Computed values

AgSbBr<sub>6</sub> (R-3) | HSEsol | unit cell volume (hexagonal axes): 707.8 Å³ | number of atoms in the cell: 24